Simulation summary

Q: What does BLYP give for chrysoberyl (beryllium aluminium oxide)?
A: The elastic constant C33 is 476 GPa, the elastic constant C44 is 131 GPa and the elastic constant C66 is 119 GPa.

Q: What does DFT (PBEsol) give for HfTaCu [P4/nmm]?
A: The elastic constant C33 is 233.3 GPa, the elastic constant C44 is 74.66 GPa, the Poisson's ratio νH in the Hill approximation is 0.322, the longitudinal sound velocity vl (polycrystalline) is 4.167 km/s, the polycrystalline transverse sound velocity is 2.135 km/s and the elastic Debye temperature θD is 278.2 K.

Task: estimate the vdW-DF2 result for TaCu2Zn3 [P4/mmm].
Answer: elastic constant C33 92.52 GPa, elastic constant C44 63.96 GPa, Poisson's ratio νH in the Hill approximation 0.347, longitudinal sound velocity vl (polycrystalline) 3.906 km/s, polycrystalline transverse sound velocity 1.889 km/s and elastic Debye temperature θD 254.4 K

Task: estimate the DFT (r2SCAN) result for Pt₂ZnIn₂ [P-3m1] (at 8 gigapascals).
Answer: elastic constant C33 301.9 GPa, elastic constant C44 67.75 GPa, Poisson's ratio νH in the Hill approximation 0.359, longitudinal sound velocity vl (polycrystalline) 4.370 km/s, polycrystalline transverse sound velocity 2.050 km/s and elastic Debye temperature θD 264.1 K

Task: estimate the PBEsol+D3 result for TePCl [P3m1] (at the lattice parameters of TeAsCl).
Answer: elastic constant C33 28.03 GPa, elastic constant C44 17.73 GPa and Poisson's ratio νH in the Hill approximation 0.203

Task: estimate the DFT (r2SCAN) result for Nb₂MoAu₂ [I4/mmm].
Answer: elastic constant C33 284.4 GPa, elastic constant C44 67.10 GPa, Poisson's ratio νH in the Hill approximation 0.346, longitudinal sound velocity vl (polycrystalline) 4.770 km/s, polycrystalline transverse sound velocity 2.316 km/s and elastic Debye temperature θD 300.5 K

Task: estimate the hybrid DFT (HSE06) result for Ta₂Ag [P4/nmm].
Answer: elastic constant C33 227.5 GPa, elastic constant C44 70.60 GPa, Poisson's ratio νH in the Hill approximation 0.331, longitudinal sound velocity vl (polycrystalline) 4.231 km/s, polycrystalline transverse sound velocity 2.128 km/s and elastic Debye temperature θD 272.4 K

Task: estimate the DFT (PBEsol) result for ScPt₆Zn [P4/mmm].
Answer: elastic constant C33 331.7 GPa, elastic constant C44 127.3 GPa, Poisson's ratio νH in the Hill approximation 0.314, longitudinal sound velocity vl (polycrystalline) 4.566 km/s, polycrystalline transverse sound velocity 2.377 km/s and elastic Debye temperature θD 321.3 K